At the DFT (PBEsol) level, Ir3MnPt in R3m (at 2.5 GPa) shows an average DOS within approximately ±0.2 eV of the Fermi level of 1.088 states/eV per atom, a degree of spin polarisation around EF of 2.65 % and a highest spin magnetic moment among all atomic sites of 0.984 μ_B.
At the SevenNet-l3i5 (machine-learned potential) level, Co3CuTa2 in R-3m shows a Hill-averaged shear modulus GH of 66.66 GPa, a Young's modulus E in the Hill approximation of 182.8 GPa, a stiffness matrix element C11 of 345.0 GPa, a stiffness matrix element C12 of 173.3 GPa, a stiffness matrix element C13 of 183.4 GPa and a stiffness matrix element C33 of 355.6 GPa.
At the r2SCAN+rVV10 level, BaS4SiZn in Fdd2 shows a C11 of 83.5 GPa, a C12 of 29.0 GPa, a C13 of 25.1 GPa, a C22 of 53.0 GPa, a C23 of 29.9 GPa and a C33 of 83.2 GPa.
According to DFT (r2SCAN), CoNb3S6 in P6322 has a vib. free energy (50 K) of 48 meV/atom, a vib. free energy (100 K) of 46 meV/atom, a vib. free energy (200 K) of 35 meV/atom, a vib. free energy (298 K) of 16 meV/atom, a vib. free energy (600 K) of -86 meV/atom and a vib. free energy (1000 K) of -278 meV/atom.
According to r2SCAN+U ΔSCF, scaled to measurement, Gd2HfMgO8Rb4 in Cmcm has an estimated E_abs (Ce³⁺, lowest 4f→5d) of 2.07 eV.
At the HSEsol level, Al3GaSe6 in Cm (+1.5% biaxial strain in the (001) plane) shows a theoretical bandgap energy of 2.98 eV.
According to DFT (r2SCAN), TaCuZn in I4mm has a hyperbolic bandwidth of 0.00 eV and a mean ε2 over 800–2500 nm (interband only, no Drude term) of 33.
According to DFT (r2SCAN), Ca3Cu6Si2 in Im-3m has a zz component of the Ca electric-field-gradient tensor in its principal axis system of 2.70 ×10²¹ V/m², an EFG asymmetry parameter η at the Ca site of 0.00, an absolute value of eQV_zz/h at the calcium nucleus of 2.67 MHz, a Ca NQR frequency ν_NQR (highest line) of 0.572 MHz, a zz component of the Cu electric-field-gradient tensor in its principal axis system of 4.63 ×10²¹ V/m² and an EFG asymmetry parameter η at the Cu site of 0.15.
At the hybrid DFT (HSE06) level, Sr2PtO4 in I41/acd shows a high-frequency relative permittivity of 5.24, a refractive index (RI) of 2.29, an optical anisotropy Δn of 0.189, a reflectance R (hν < Eg) of 0.154 and an αe of 13.7 Å³ per formula unit.
According to PBEsol+DMFT at 750 K with U = 6.1 eV, J = 0.8 eV and a fixed double counting, As4BaLaV4 in P4/mmm (u: 6.1, j: 0.8, double counting: fixed, bands: pbesol, kelvin: 750) has a percentage of magnetic-ion-derived states at the poorer edge of the DMFT gap Eg, reported as 0 if Eg is zero or set by a wide band of 0.00 %.
At the r2SCAN+rVV10 level, HgO3V in P-1 (T = 300 K) shows a median vg of heat-carrying phonons along the direction of lowest κ of 1.0 km s⁻¹ and a median heat-carrier lifetime in the least thermally conductive direction of 8.3 ps.
According to a dielectric-dependent hybrid + SOC, a KTaO3/La0.5Bi0.5ScO3 heterostructure grown on La0.5Bi0.5ScO3(001) (remark: this method failed a lab check: barrier for electrons) has a conduction band offset Ec(second layer) − Ec(first layer) of 0.986 eV.
At the DFT (r2SCAN) level, AuLa2Pt2 in P4/mbm shows a reflectance (λ = 450 nm) of 46 %, a reflectance (λ = 550 nm) of 42 %, a reflectance (λ = 633 nm) of 50 % and a reflectance (λ = 650 nm) of 50 %.
According to DFT (r2SCAN), ordered Sr0.75Ca0.25O in Pm-3m has a bulk elastic modulus of 98 GPa.
At the r2SCAN with HSE06 band edges level, a native Si interstitial in 9R perovskite barium metasilicate (remark: further charges may be stable) shows a ZPL energy for electron capture by the +4 charge state of 3.49 eV, a reorganisation energy λ for electron capture by a centre of charge +4 of 2.13 eV, an average vibrational quantum for electron capture by a centre of charge +4 of 75 meV, a Huang–Rhys factor (lower bound) for electron capture in the +4 charge state of 28.4 and a photoluminescence peak energy for radiative recombination of a conduction-band electron with the defect in charge state +4 of 1.35 eV.
At the DFT (r2SCAN) level, Cl2INa5O4 in Amm2 shows a volume of 19.3 Å³ per atom.
According to r2SCAN+rVV10, AsTe3Y3 in P6_3/m has a zz component of the Te electric-field-gradient tensor in its principal axis system of -8.69 ×10²¹ V/m² and an EFG asymmetry parameter η at the Te site of 0.33.
According to HSE06 + SOC, hexagonal sodium antimonide has a Seebeck tensor component Saa at 600 K without doping of -497 μV/K, a Seebeck tensor component Saa at 900 K without doping of -344 μV/K, an undoped c-axis Seebeck coefficient at 600 K of -714 μV/K and an undoped c-axis Seebeck coefficient at 900 K of -478 μV/K.
According to DFT-LDA, H8N2S2Si4 in C2/c ((100) plane strained biaxially by -3%) has an average electron effective mass of 1.12 m₀.
At the DFT (PBEsol) level, Br6GeK2 in I4/m shows an average electron effective mass of 0.45 m₀.
At the DFT (r2SCAN) level, Ag5F8Na in C2 shows a hole effective mass at 9° from the c axis of 3.5 m₀, a m*h,b of 4.8 m₀ and a m* of holes at 9° from the normal to (100) of 10 m₀.
At the DFT (r2SCAN) level, Mg3Ni2Si3 in Cmcm shows a CIE L* of 77, an a* value of 5, a b* (CIELAB color) of 4 and a CIE 1976 a,b chroma of 6.
According to GLLB-SC, AlGaP2Se4Te4 in P1 (+1% uniaxial strain parallel to [100]) has an average electron effective mass of 0.66 m₀.
At the DFT (r2SCAN) level, Y2Pd4ZnGa3 in P-4m2 shows a 400–700 nm absorption cross section per volume of a sphere in water in the small-particle limit of 30 μm²/μm³ and a 700–1350 nm absorption cross section per volume of a sphere in water in the small-particle limit of 4.1 μm²/μm³.